When CaF2(111) (Fm-3m)/TlErS2(0001) (R-3m) is calculated with r²SCAN+rVV10, the work of separation is 0.199 J/m^2, the shortest nearest-neighbor distance across the interface is 3.20 Å and the interface dipole (ID) is -0.0550 eV.
When VFeCo4Ga2 (space group R-3m) is calculated with r²SCAN, the EFG Vzz (Ga) is -0.97 ×10²¹ V/m², the Ga quadrupolar asymmetry parameter ηQ is 0.00, the magnitude of e²qQ/h at the Ga site is 4.00 MHz and the highest zero-field quadrupole resonance frequency of the Ga nuclei is 2.00 MHz.
We ran r²SCAN on MnCo5Ga4 (space group No. 123) and found that its magnetic moment per atom is 0.5 μ_B/atom.
We ran r²SCAN+rVV10 on the random-alloy phase of Sn0.857Nb0.143Se2 (space group No. 164) and found that its average Sn–Se bond length is 2.72 Å and its average Nb–Se bond length is 2.63 Å.
We ran r²SCAN on the (10-10) face of YAgSn (space group No. 186) (top layer a half-occupied layer of Y, then AgSn) and found that its Δz of surface Y (positive away from the slab center) is -0.48 Å.
We ran r²SCAN on LaAu4Zn6 (space group No. 187) and found that its DOS(EF) (with SOC) is 0.40 per eV per atom.
When CaLaMg2Au4 (space group R-3m) is calculated with r²SCAN, the single-crystal elastic constant C11 is 114 GPa, the single-crystal elastic constant C12 is 52.6 GPa, the single-crystal elastic constant C13 is 44.0 GPa, the single-crystal elastic constant C33 is 61.4 GPa, the single-crystal elastic constant C44 is 25.6 GPa and the single-crystal elastic constant C14 is -2.6 GPa.
When Mg2CdZnSe4 (space group No. 121) is calculated with HSE06, the wavenumber of the lowest-lying optical phonon at the Brillouin zone centre (negative if imaginary) is 65.31 cm⁻¹.
We ran r²SCAN on Fe3Ni20B6 (space group No. 225) and found that its saturation magnetic polarisation Js is 0.61 T and its spin polarization of the density of states at the Fermi level is -16 %.
We ran r²SCAN+U on BaCo2(AsO4)2 (space group No. 148) and found that its minimum arsenic–oxygen bond distance d_min is 1.66 Å, its minimum cobalt–oxygen bond distance d_min is 2.08 Å and its minimum barium–oxygen bond distance d_min is 2.94 Å.
When ScTaO4 (space group No. 14) is calculated with HSE06+BSE, the binding energy of the lowest Q = 0 exciton is 0.476 eV and the n(589 nm) with excitonic effects is 2.256.
When BaSrIn2Ge2 (space group No. 164) is calculated with r²SCAN, the real permittivity ε′ at 633 nm is 7.7 and the imaginary part of the dielectric constant at a wavelength of 633 nm is 15.
We ran r²SCAN+rVV10 with HSE06 band edges on WTeSe on ZrSSe (remark: this method failed a lab check: barrier for holes) and found that its barrier height for holes going from the bottom layer to the top layer is -0.864 eV.
When a 2D form of Bi2S2Te (space group No. 166) (3 layers) is calculated with r²SCAN+D3(BJ), the energy of cleavage is 0.3 J/m^2.
We ran r²SCAN on Cs3Ca2PaO6 (space group No. 12) and found that its EFG Vzz (Ca) is 3.28 ×10²¹ V/m², its Ca quadrupolar asymmetry parameter ηQ is 0.07, its magnitude of e²qQ/h at the Ca site is 3.24 MHz, its highest zero-field quadrupole resonance frequency of the Ca nuclei is 0.694 MHz, its EFG Vzz (Pa) is 47.2 ×10²¹ V/m² and its Pa quadrupolar asymmetry parameter ηQ is 0.03.
We ran r²SCAN+rVV10 on BaPd2As (space group No. 141) and found that its density of states at the Fermi level is 0.29 per eV per atom.